First-principles data

Formula & Space group & System & Method & Remark & Result \\
\hline
MgZrPt$_{2}$Sb$_{2}$ & No. 122 & - & r2SCAN meta-GGA & signs depend on the cell's orientation & piezoelectric strain coefficient (d14) 2.9 pC/N; piezoelectric strain coefficient (d36) 4.7 pC/N \\
Sc5Ge3S & P63/mcm & - & r2SCAN meta-GGA & - & plasma energy 1.7 eV; root mean square Fermi speed 0.19 ×10⁶ m/s; coupling weighted logarithmic mean phonon energy 20 meV; coupling weighted root mean square phonon energy 24 meV; lambda times mean square phonon energy 140 meV²; phonon energy below which half of lambda lies 22 meV \\
LiRhO$_{2}$ & No. 227 & - & HSE06 hybrid DFT & - & calculated band gap 3.43 eV \\
C$_{14}$H$_{8}$N$_{2}$S$_{2}$ & No. 14 & - & r2SCAN+rVV10 & - & elastic constant (C46) 5.1 GPa \\
C$_{17}$H$_{16}$O$_{3}$S & No. 2 & - & r2SCAN+rVV10 & - & field gradient Vzz (S) 1.23 ×10²¹ V/m²; field gradient's asymmetry (S) 0.71; quadrupole coupling size (S) 2.06 MHz; highest NQR line (S) 1.11 MHz \\
YbPdPb & No. 189 & Au$_\text{Pd}$ center (next to 3 Pb and 6 Yb), 16.7% Au doping & mBEEF & doubtful & density of states within about 0.4 eV of the Fermi level 0.426 states/eV per atom \\
ScFe2Si2 & I4/mmm & - & r2SCAN meta-GGA & - & magnetic moment 0.97 μB per atom \\
CaPa$_{2}$Se$_{6}$ & No. 12 & - & HSE06 hybrid DFT & - & calculated band gap 2.33 eV \\
CoNiAs$_{2}$ & No. 164 & - & r2SCAN meta-GGA & - & unscreened plasma energy of free electrons 5.09 eV; lowest plasmon 8.05 eV; plasmonic quality −ε1/ε2 at 633 nm 0.41; sunlight absorbed by an opaque piece 39 %; daylight through a 10 nm film 33 %; mean interband ε2 from 800 to 2500 nm 37 \\
Ni$_{5}$Ir$_{2}$GaSi$_{2}$ & No. 127 & - & r2SCAN meta-GGA & - & net spin moment (with spin-orbit coupling) 0.45 μB per formula unit \\
Rb2TlNpBr6 & P21/c & - & r2SCAN+U & - & other spins edge below the valence band top 1.10 eV; other spins edge above the conduction band bottom 0.65 eV \\
NbCo$_{2}$Zn & No. 123 & - & r2SCAN meta-GGA & - & log moment slope with log volume 1.55; hydrostatic bulk modulus 166 GPa \\
ThP$_{2}$S$_{6}$ & No. 84 & - & r2SCAN+rVV10 & - & gap slope with pressure 36.1 meV/GPa; calculated gap slope with log volume -0.75 eV; calculated least direct gap slope with log volume -1.45 eV; hydrostatic bulk modulus 20.9 GPa \\
Ti3MoGe2 & P-3m1 & - & WC & - & calculated band gap 0.00 eV \\
zinc-blende GaSb (331) surface & - & - & r2SCAN+rVV10 & may be polar & surface energy 0.85 J/m² \\
HfGeO4 & Cmmm & - & MACE-MPA-0 (machine-learned potential) & - & lowest optical phonon at the zone centre (negative if imaginary) 134.4 cm⁻¹ \\
Na2UTi2Te6 & C2/m & - & r2SCAN+rVV10 & - & states at the Fermi level 0.31 per eV per atom \\
MgZn$_{2}$Se$_{2}$S & No. 36 & - & HSE06 hybrid DFT & - & calculated band gap 3.18 eV \\
C$_{16}$H$_{14}$O$_{2}$ & No. 18 & - & r2SCAN+rVV10 & - & mean Bader basin volume (C) 10.3 Å³; mean Bader basin volume (H) 6.2 Å³; mean Bader basin volume (O) 18.3 Å³ \\
Cu$_{2}$Pd$_{2}$In$_{3}$Sn & No. 25 & - & r2SCAN meta-GGA & - & volume 18.2 Å³ per atom \\
SrGaGe & No. 44 & - & r2SCAN meta-GGA & - & reflectance (450 nm) 42 %; reflectance (550 nm) 39 %; reflectance (633 nm) 32 %; reflectance (650 nm) 33 % \\
WCu$_{7}$ & No. 225 & - & MACE-MPA-0 (machine-learned potential) & - & lowest optical phonon at the zone centre (negative if imaginary) 52.42 cm⁻¹ \\
CoNbTe$_{2}$ & No. 156 & - & r2SCAN+rVV10 & - & energy above hull 0.0 meV/atom; cohesive energy 4.64 eV/atom; density 7.13 g/cm³; formation energy with spin-orbit coupling -0.444 eV/atom \\
SrScIn$_{2}$ & No. 51 & - & r2SCAN meta-GGA & - & resistivity times mean free path along worst axis 24.2 ×10⁻¹⁶ Ω m² \\